Calculated properties

r²SCAN predicts that monoclinic IrCo$_{2}$NiSi$_{8}$ [C2/m] has a volume of the conventional unit cell (24 atoms) of 317.7 Å³ and a volume per atom of 13.24 Å³.

LDA gives fluorite TiO2 [Fm-3m] a volume of the unit cell (12 atoms) of 106.9 Å³ and a volume per atom of 8.911 Å³.